DFT results

Formula, Symmetry, Functional, Theoretical minimum direct energy gap [eV]
InAl2P2Bi, Cm, DFT-LDA, 0.364